First-principles data

Within r2SCAN, LiCo2Ru2P12 (C2/m) is found to have a volume of 14.4 Å³ per atom.
Within r²SCAN+rVV10, TiNiGeSb (No. 129) (remark: the magnetic order is undecided) is found to have a largest atomic moment of 0.22 μB, a magnetisation of 0.00 T, a size of the spin polarisation at Fermi level of 0.0 % and a lead of parallel spins over the best other order of -2 meV per magnetic atom.
Within r²SCAN+U+rVV10, Cs$_{2}$KMnCl$_{6}$ (No. 139) (remark: the magnetic order is undecided) is found to have a magnetic moment of 0.40 μB per atom.
MgGa3N3 (P3m1) was studied in a calculation of effective masses (r²SCAN on HSE06's structure, without spin-orbit coupling), where its hole mass in the lightest direction equals 0.20 mₑ, its hole mass in the heaviest direction equals 5.56 mₑ, its holes' distance to the next band at their edge equals 0.54 eV, its electrons' least distance to the next band, among the states near their edge equals 1.92 eV and its holes' least distance to the next band, among the states near their edge equals 0.44 eV.
Within r²SCAN+rVV10, Ba2GaSbO6 (Fm-3m) is found to have a magnetic moment of 0.00 μB per atom.
Within HSE06, BaHfS3 (Pnma) is found to have a theoretical band gap of 1.67 eV.
CdSO4 (cadmium sulfate) (I-4) was studied in PBEsol, where its bulk modulus equals 12 GPa.
Within r2SCAN, LaRu$_{2}$AsP (No. 129) is found to have a bulk modulus of 118 GPa.
Within G₀W₀@r²SCAN, spinel MgIn$_{2}$Se$_{4}$ (start: r²SCAN) is found to have a least direct gap by G0W0 from r2SCAN of 2.08 eV and an excess of the least direct gap over the band gap by G0W0 from r2SCAN of 0.00 eV.
TlBi$_{2}$O$_{4}$Br (No. 32) was studied in r²SCAN+rVV10, where its formation energy equals -1.00 eV per atom.
CdI2-type VTe$_{2}$ ([0001] axis strained uniaxially by +2%) was studied in PBE+rVV10L, where its theoretical band gap equals 0.00 eV.
NbCrN (P4/nmm) was studied in PBEsol, where its density of states within about 0.2 eV of the Fermi level equals 0.378 states/eV per atom.